DFT results

| Compound | Symmetry | Case | Theory | Result |
|---|---|---|---|---|
| monoclinic ordered BaSr1.5Ca0.5MgSi2O8 | Pm, No. 6 | CB electrons | r2SCAN + spin-orbit coupling | highest power factor over relaxation time (with a coefficient of at least 100 microvolt per K, 300 K) 2.7 ×10¹⁰ W/(m K² s); highest power factor over relaxation time (with a coefficient of at least 100 microvolt per K, 600 K) 7.7 ×10¹⁰ W/(m K² s); highest power factor over relaxation time (with a coefficient of at least 100 microvolt per K, 900 K) 15 ×10¹⁰ W/(m K² s) |
| Rb4CaCe3S8 | R-3m | - | r2SCAN+rVV10 | energy of formation -2.07 eV per atom |